Computed values

At the r²SCAN + spin-orbit coupling level, ScTlGeI6 [No. 149] shows a spin splitting of the valence band of 170 meV, a valence-band spin-splitting coefficient α of 0.66 eV Å and a CB spin splitting of 42 meV.